10^20.42 cm⁻³ Ga-doped germanium grown at a temperature of 700 °C by VASP (PBEsol) => log10 hole carrier concentration (cm-3) 20.42, log₁₀ solid solubility (cm⁻³) 20.83
GaSb (dopant: Be, doping density: 10^20.23/cm³, growth: 700 °C at anion share 0.7) by our DFT code (r²SCAN) => log10 hole carrier concentration (cm-3) 20.23, acceptor ionization energy E_A 0.00997 eV, compensating charge density (log10 of the value in cm⁻³) 15.12, dopant chemical potential relative to saturation -0.202 eV
10^17.3 cm⁻³ In-doped silicon grown at a temperature of 800 °C by VASP (PBEsol) => log10 hole carrier concentration (cm-3) 17.19, dopant chemical potential relative to saturation 0.281 eV
CuGaO2 containing 10^20.45 Na atoms/cm³, grown at 1100 °C, anion richness 1 (0 = anion-poor, 1 = anion-rich) and copper share 1 by our DFT code (r²SCAN) => log10 hole carrier concentration (cm-3) 20.24, compensating charge density (log10 of the value in cm⁻³) 16.19, log₁₀ solid solubility (cm⁻³) 20.49, dopant chemical potential relative to saturation -0.0128 eV
crystal of BAs with beryllium doping of 10^19.36 per cm³, thermally annealed at 700 °C following 800 °C growth at anion share 0 under hydrogen at 10^−1 bar by HSE (25% exact exchange, 33% in cubic BN) defect energies in mass action => log10 hole carrier concentration (cm-3) 19.36, log₁₀ solid solubility (cm⁻³) 18.79, dopant chemical potential relative to saturation 0.246 eV
InAs incorporating 47% GaAs and 10^19.3 magnesium atoms per cm³, grown at 500 °C with anion share 0.2 under a hydrogen pressure of 10^−1 bar and subsequently heat-treated at 400 °C by VASP (PBEsol) => log10 hole carrier concentration (cm-3) 19.29, compensating charge density (log10 of the value in cm⁻³) 17.1, dopant chemical potential relative to saturation 0.120 eV
MoTe2 (dopant: Nb, doping density: 10^20.32/cm³, growth: 800 °C at anion share 0.5) by our DFT code (r²SCAN) => log10 hole carrier concentration (cm-3) 20.32, acceptor ionization energy E_A 0.0649 eV, log₁₀ solid solubility (cm⁻³) 21.07, dopant chemical potential relative to saturation -0.342 eV
Ge_(1−x)Si_x (x = 10%) doped with 10^20.47 cm⁻³ Ga and grown at 900 °C by VASP (PBEsol with hybrid band edges) => log10 hole carrier concentration (cm-3) 20.47, acceptor ionization energy E_A 0.0117 eV
crystal of ZnTe with lithium doping of 10^15.2 per cm³, thermally annealed at 500 °C following 1000 °C growth at anion share 1 under hydrogen at 10^−1 bar by VASP (PBEsol with hybrid band edges) => log10 hole carrier concentration (cm-3) 17.90, log₁₀ solid solubility (cm⁻³) 21.08, dopant chemical potential relative to saturation -1.47 eV
SnSe (dopant: Na, doping density: 10^19/cm³, growth: 700 °C at anion share 1) by our DFT code (r²SCAN) => log10 hole carrier concentration (cm-3) 20.40, acceptor ionization energy E_A 0.00104 eV, compensating charge density (log10 of the value in cm⁻³) 15.63, dopant chemical potential relative to saturation -0.428 eV
CuI (dopant: Li, doping density: 10^18/cm³, growth: 150 °C at anion share 0.7) by VASP (PBEsol with hybrid band edges) => log10 hole carrier concentration (cm-3) 18.32, acceptor ionization energy E_A 0.150 eV, compensating charge density (log10 of the value in cm⁻³) 15.66, dopant chemical potential relative to saturation -0.255 eV
InP (dopant: Mg, doping density: 10^19.6/cm³, growth: 1000 °C at anion share 0.4) by VASP (PBEsol with hybrid band edges) => log10 hole carrier concentration (cm-3) 18.23, log₁₀ solid solubility (cm⁻³) 20.10, dopant chemical potential relative to saturation -0.0882 eV
3C-SiC, doped with 10^17 cm⁻³ Al, grown at 1600 °C with anion share 1 by VASP (PBEsol with hybrid band edges) => log10 hole carrier concentration (cm-3) 16.98, compensating charge density (log10 of the value in cm⁻³) 14.08, log₁₀ solid solubility (cm⁻³) 19.39, dopant chemical potential relative to saturation -1.17 eV
crystal of GaAs with zinc doping of 10^18.1 per cm³, thermally annealed at 500 °C following 750 °C growth at anion share 0 under hydrogen at 10^−2 bar by VASP (PBEsol with hybrid band edges) => log10 hole carrier concentration (cm-3) 18.04, acceptor ionization energy E_A 0.0223 eV, compensating charge density (log10 of the value in cm⁻³) 13.43, dopant chemical potential relative to saturation -0.391 eV
crystal of SnS with thallium doping of 10^20.42 per cm³, thermally annealed at 275 °C following 700 °C growth at anion share 1 under hydrogen at 10^−2.5 bar by VASP (PBEsol with hybrid band edges) (remark: hydrogen from H2 or its compound with the anion, whichever gives it the lower chemical potential) => log10 hole carrier concentration (cm-3) 20.42, compensating charge density (log10 of the value in cm⁻³) 16.93, dopant chemical potential relative to saturation -0.150 eV
ZnTe with 10% CdTe, doped with 10^16.65 cm⁻³ As, grown at 1000 °C with anion share 0.2 and 10^0 bar of hydrogen by VASP (PBEsol with hybrid band edges) => log10 hole carrier concentration (cm-3) 17.12, acceptor ionization energy E_A 0.0519 eV, log₁₀ solid solubility (cm⁻³) 19.55, dopant chemical potential relative to saturation -1.28 eV